Within r²SCAN, intermetallic Mg₄PdAg₂ (R3̄m, #166) is found to have a C11 of 104 GPa, a C12 of 50.6 GPa, a C13 of 42.0 GPa, a C33 of 97.2 GPa, a C44 of 29.0 GPa and a C14 of -1.3 GPa.